* CoPtNi2 in R-3m: EAM (force field) unit cell volume (hexagonal axes, Z = 3) 142.6 Å³
* WN2 in #187: r2SCAN volume of the conventional unit cell (Z = 1) 28.56 Å³
* Ta3CoAu2Zn6 in #65: PET-OMat-S (machine-learned potential) (remark: not the ground state) unit cell volume (24 atoms) 372.7 Å³
* YbMn2Ge2 in #139: PET-OMat-S (machine-learned potential) unit-cell volume 163.5 Å³, number of formula units Z 2
* MgCd3Zn2S6 in P31m: HSE06 unit cell volume 277.6 Å³, number of formula units Z 1, volume per atom 23.13 Å³
* Y5Co5Ga in #63: r2SCAN volume of the conventional unit cell (Z = 4) 872.1 Å³
* LaScO4 in #8: PBEsol unit cell volume 152.7 Å³, number of atoms in the cell 12, volume per atom 12.73 Å³
* Ti2Pt2Ni2InAl in #115: r2SCAN+SOC unit cell volume 117.1 Å³, number of atoms in the cell 8
* Sr3SiO in #74: revPBE0 volume of the unit cell (20 atoms) 519.6 Å³
* Cu2FeSiS4 in #121: HSE06 (remark: not the ground state) unit-cell volume 294.0 Å³, number of formula units Z 2
* Sb2TeSe2 in Pnma: r2SCAN+rVV10 unit-cell volume (Z = 4) 589.0 Å³
* LaAu2Si2 in Fmmm: MS0 conventional cell volume (Z = 4) 382.0 Å³
* Fe2Pd8Au in #12: EAM (force field) conventional cell volume (22 atoms) 316.4 Å³
* TlBiS2 in #160: optB86b-vdW cell volume V (hexagonal axes) 326.0 Å³, number of formula units Z 3, volume per atom 27.17 Å³
* NbSnPtS6 in #156: r2SCAN+rVV10 volume of the conventional unit cell 184.9 Å³, number of atoms in the cell 9
* CeNiPb in F-43m: r2SCAN volume of the conventional unit cell 277.1 Å³, number of formula units Z 4, volume per atom 23.09 Å³
* ThAl3 in P63/mmc: r2SCAN conventional cell volume 169.5 Å³, number of formula units Z 2
* NaLiThN2 in #164: r2SCAN cell volume V (Z = 2) 144.5 Å³
* CsLiCN2 in #129: r2SCAN+rVV10 unit cell volume 176.0 Å³, number of formula units Z 2
* Ag2GaAlS4 in Aem2: PBE volume of the conventional unit cell 712.4 Å³, number of formula units Z 4
* TaNbPt4Al10 in Cmmm: r2SCAN+rVV10+SOC cell volume V (32 atoms) 483.1 Å³
* Zr4S6SeTe in #156: r2SCAN+rVV10 unit cell volume (12 atoms) 289.9 Å³
* Pb2SnHgS4 in #10: PBEsol unit-cell volume (8 atoms) 190.0 Å³
* NiBi2 in #12: r2SCAN volume of the conventional unit cell 289.4 Å³, number of atoms in the cell 12